{"formula": "In2BN3", "sg": "P3m1", "xc": "PET-OMAD-S (machine-learned potential)", "unit cell volume [Å³]": 147.6, "number of formula units Z": 2}
{"formula": "Y₂Sc₂C₃", "sg": "C2/m, #12", "xc": "r²SCAN", "unit cell volume [Å³]": 247.4, "number of formula units Z": 2}
{"formula": "C₁₈H₁₄N₂O₂", "sg": "P1̄, #2", "xc": "r2SCAN+rVV10", "volume of the conventional unit cell (72 atoms) [Å³]": 661.0}
{"formula": "Ba₃PdIn₃Sn₂", "sg": "P6̄2m, #189", "xc": "r²SCAN", "unit cell volume (9 atoms) [Å³]": 281.4}
{"formula": "ScNiBe₂", "sg": "R3̄m, #166", "xc": "GGA-PBE", "volume of the conventional unit cell (hexagonal axes, 36 atoms) [Å³]": 436.7, "volume per atom [Å³]": 12.13}
{"formula": "TiMoN", "sg": "I4̄m2, #119", "xc": "GGA-PBE", "unit cell volume (Z = 4) [Å³]": 144.8}
{"formula": "In₃Ga₂Sb₅", "sg": "C2/m, #12", "xc": "PET-MAD-S 1.6 (machine-learned potential)", "unit cell volume [Å³]": 524.7, "number of formula units Z": 2}
{"formula": "PbZnTe₂", "sg": "P4̄m2, #115", "xc": "PET-OMat-S (machine-learned potential)", "unit cell volume (Z = 1) [Å³]": 152.9, "volume per atom [Å³]": 38.21}
{"formula": "Ta₂Mo₅", "sg": "R3̄m, #166", "xc": "r²SCAN", "volume of the unit cell (hexagonal axes, Z = 3) [Å³]": 340.5}
{"formula": "Mg2Cd2SSeTe2", "sg": "Pmm2", "xc": "GGA-PBE", "unit cell volume [Å³]": 243.2, "number of atoms in the cell": 8}
{"formula": "Zr₂W₃B₃", "sg": "P2₁/m, #11", "xc": "r²SCAN", "unit-cell volume (80 atoms) [Å³]": 1051}
{"formula": "titanium monosilicide", "sg": "Cmmm, #65", "xc": "DFT-LDA", "unit-cell volume (4 atoms) [Å³]": 55.21}
{"formula": "LiCuS", "sg": "F4̄3m, #216", "xc": "GGA-PBEsol", "unit-cell volume [Å³]": 164.9, "number of atoms in the cell": 12}
{"formula": "TaWV2C4", "sg": "C2/m", "xc": "HSE", "unit-cell volume (Z = 2) [Å³]": 155.4}
{"formula": "barium lanthanum indate", "sg": "I4mm, #107", "xc": "r²SCAN", "unit cell volume (Z = 2) [Å³]": 225.1}
{"formula": "Cu₂AlInSe₄", "sg": "I4̄, #82", "xc": "PET-OMAD-S (machine-learned potential)", "unit cell volume [Å³]": 362.5, "number of formula units Z": 2}
{"formula": "Mg₂HfZn₃", "sg": "P4/mmm, #123", "xc": "PET-MAD-S 1.6 (machine-learned potential)", "unit cell volume (6 atoms) [Å³]": 104.2}
{"formula": "IrCo₅Al₂", "sg": "Amm2, #38", "xc": "MACE-MPA-0 (machine-learned potential)", "unit-cell volume [Å³]": 192.9, "number of formula units Z": 2, "volume per atom [Å³]": 12.06}
{"formula": "Li₂Ag₉Te₂", "sg": "P4̄m2, #115", "xc": "r²SCAN", "cell volume V (26 atoms) [Å³]": 539.8, "volume per atom [Å³]": 20.76}
{"formula": "Zr2AlN", "sg": "P63/mmc", "xc": "r²SCAN", "unit cell volume [Å³]": 131.2, "number of formula units Z": 2, "volume per atom [Å³]": 16.40}
{"formula": "PrRu4P12", "sg": "Im-3", "xc": "BEEF-vdW", "unit-cell volume [Å³]": 534.1, "number of formula units Z": 2, "volume per atom [Å³]": 15.71}
{"formula": "TaRu₅Al₄", "sg": "P4/mmm, #123", "xc": "PET-OMAD-S (machine-learned potential)", "volume of the conventional unit cell (10 atoms) [Å³]": 136.7}
{"formula": "HoCu₂Ge₂", "sg": "I4/mmm, #139", "xc": "r²SCAN", "conventional cell volume (Z = 2) [Å³]": 164.9}
{"formula": "LaAuInGa2", "sg": "Imm2", "xc": "r²SCAN", "conventional cell volume (10 atoms) [Å³]": 221.6}
{"formula": "V₂Mn₃Ge₂", "sg": "R3m, #160", "xc": "r²SCAN", "conventional cell volume (hexagonal axes, 21 atoms) [Å³]": 311.0, "volume per atom [Å³]": 14.81}
{"formula": "PdFe", "sg": "P6̄m2, #187", "xc": "SevenNet-0 (machine-learned potential)", "cell volume V [Å³]": 28.09, "number of atoms in the cell": 2}
{"formula": "Ca2PBr", "sg": "R-3m", "xc": "GGA-PBEsol", "volume of the unit cell (hexagonal axes) [Å³]": 314.6, "number of atoms in the cell": 12, "volume per atom [Å³]": 26.22}
{"formula": "In₃Sc₃B₂N₈", "sg": "P3m1, #156", "xc": "MACE-MPA-0 (machine-learned potential)", "unit cell volume (16 atoms) [Å³]": 210.9}
{"formula": "InAlP2", "sg": "I-42d", "xc": "HSE06+D3", "unit cell volume [Å³]": 353.6, "number of formula units Z": 4}
{"formula": "VPbO₂", "sg": "R3̄m, #166", "xc": "SevenNet-l3i5 (machine-learned potential)", "unit cell volume (hexagonal axes) [Å³]": 186.5, "number of formula units Z": 3, "volume per atom [Å³]": 15.54}
{"formula": "CoPd₁₂Au₃", "sg": "P4/mmm, #123", "xc": "r²SCAN", "cell volume [Å³]": 243.8, "number of atoms in the cell": 16}
{"formula": "Tl₂Cu₂GeS₄", "sg": "Ibam, #72", "xc": "HSE06+D3", "cell volume V [Å³]": 744.5, "number of formula units Z": 4}